Simulation summary

## OsPt4Ni3 (I4/mmm)
AM05 results
remark: another spin order may be lower
total spin moment per formula unit: 1.87 μB

## KNb4Si8N16 (P-6m2)
DFT-r2SCAN results
total spin moment per formula unit: 0.00 μB

## mercury(II) sulfate (Pmn2_1)
r2SCANh results
total spin moment per formula unit: 0.00 μB

## Sn2NiF6 (P-3)
rVV10 results
remark: other calculations of this phase find no net moment
total spin moment per formula unit: 2.00 μB

## ScTaC2 (P63/mmc)
DFT-r2SCAN results
total spin moment per formula unit: 0.00 μB

## SD-Li2PO2N
r2SCAN+rVV10 results
total spin moment per formula unit: 0.00 μB

## V4GaC3 (P6_3/mmc)
DFT-r2SCAN results
total spin moment per formula unit: 0.00 μB

## Ce3SbAs2 (Immm)
r2SCAN+rVV10 results
remark: the magnetic order is undecided
total spin moment per formula unit: 0.00 μB

## BaCr2VO6 (Cmc2_1)
r2SCAN+U results
total spin moment per formula unit: 0.00 μB

## Au3Mo2F20 (P4/m)
r2SCAN+U results
total spin moment per formula unit: 0.00 μB

## Co7Zn (Im-3m)
DFT-r2SCAN results
total spin moment per formula unit: 12.79 μB

## Ni2Mo3O8 (P6_3mc)
optB88-vdW results
total spin moment per formula unit: 4.00 μB

## delafossite CuScO2 (R-3m)
r2SCAN+U+rVV10 results
total spin moment per formula unit: 0.00 μB

## Sr3ZrRuO7 (I4mm)
DFT-r2SCAN results
remark: another spin order may be lower
total spin moment per formula unit: 2.06 μB

## YBiAsI3 (P3)
r2SCAN+rVV10 results
total spin moment per formula unit: 0.00 μB

## DyNiSi2 (Cmcm)
SCAN+rVV10 results
remark: not the ground state
total spin moment per formula unit: 4.86 μB

## La4Al3 (P6/mmm)
DFT-PBEsol results
total spin moment per formula unit: 0.00 μB

## ZnCrF6 (R-3)
mBJ results
total spin moment per formula unit: 2.0 μB

## Zr5O4N4 (F-43m)
DFT-r2SCAN results
total spin moment per formula unit: 0.00 μB

## Se2O5 (P21/c)
r2SCAN+rVV10 results
total spin moment per formula unit: 0.00 μB

## TiVO4(NO3) (P2_1/m)
r2SCAN+rVV10 results
total spin moment per formula unit: 0.00 μB

## Al9O (P3m1)
r2SCAN+rVV10 results
total spin moment per formula unit: 0.00 μB

## CoP2O7 (P2_1/c)
r2SCAN+U results
remark: the magnetic order is undecided
total spin moment per formula unit: 1.0 μB

## Nb2Fe3Ga (P6_3/mmc)
DFT-r2SCAN results
total spin moment per formula unit: 0.00 μB

## Ti3O (Pmma)
DFT-r2SCAN results
total spin moment per formula unit: 0.00 μB

## PrAuCd (P-62m)
DFT-r2SCAN results
remark: 4f moments left out
total spin moment per formula unit: 0.00 μB

## NiSn (P6/mmm)
DFT-r2SCAN results
total spin moment per formula unit: 0.00 μB

## KNaMg2H6 (R32)
DFT-r2SCAN results
total spin moment per formula unit: 0.00 μB

## AgMnSbO4F2 (P2_1/c)
r2SCAN+U results
total spin moment per formula unit: 0.00 μB

## Sr6Mn2TiGe3O18 (Cmmm)
DFT-r2SCAN results
total spin moment per formula unit: 0.00 μB

## Na3Cd2IrO6 (C2/m)
DFT-r2SCAN results
total spin moment per formula unit: 0.00 μB

## Cd2CoC10N4O8H14Cl4 (P-1)
r2SCAN+rVV10 results
remark: another spin order may be lower
total spin moment per formula unit: 3.00 μB